First-principles data

* Ca$_{2}$As in I4/mmm, #139, mobile holes (h⁺): HSE06 + spin-orbit coupling Seebeck coefficient at 900 K and a carrier concentration of 1e+18 cm⁻³ -139 μV K⁻¹, Seebeck coefficient at 900 K and a carrier concentration of 1e+19 cm⁻³ -110 μV K⁻¹, Seebeck coefficient at 900 K and a carrier concentration of 1e+20 cm⁻³ 164 μV K⁻¹, Seebeck coefficient at 900 K and a carrier concentration of 1e+21 cm⁻³ 153 μV K⁻¹
* YCo in Pnma, #62: r2SCAN meta-GGA maximum atomic magnetic moment μ$_{max}$ 1.48 μ_B, μ$_{0M}$ 0.00 T, absolute value of the spin polarization at E$_{F}$ 0.00 %, energy advantage of parallel spin alignment over the best alternative arrangement -32 meV per magnetic atom; vs measured: YCo (amorphous): saturation moment per atom 0.3 μB (film, 4.2 K)
* TaVB4 in P6/mmm: r2SCAN meta-GGA V quadrupolar coupling constant C$_{Q}$ (absolute value) 1.39 MHz, position of the highest-frequency peak in the vanadium NQR spectrum 0.291 MHz, EFG V$_{zz}$ (B) 0.18 ×10²¹ V/m², asymmetry parameter of the electric field gradient at B 0.01, B quadrupolar coupling constant C$_{Q}$ (absolute value) 0.178 MHz, position of the highest-frequency peak in the boron NQR spectrum 0.089 MHz
* Ba$_{2}$SrInO in P4/mmm, #123: HSEsol average volume per atom 31 Å3/atom
* La$_{5}$CoSn in P4/mmm, #123, -1.2% (001) biaxial strain: MACE-MPA-0 (machine-learned potential) energy relative to the unstrained structure 1.870 meV/atom, average in-plane stress (tensile positive) -0.872 GPa
* LaP$_{2}$ in Cc, #9, (010)-oriented surface, outermost layer La$_{2}$P, subsurface 2 P, from the bulk band edges: HSE06 hybrid DFT surface ionization potential 3.5 eV
* SrCuLaSe3 in P21/m: PET-OMAD-S+D3(BJ) (machine-learned potential) bulk elastic modulus 50 GPa
* CTeO$_{5}$ in P-1, #2: r2SCAN+rVV10 calculated E$_{g}$ (direct) 2.64 eV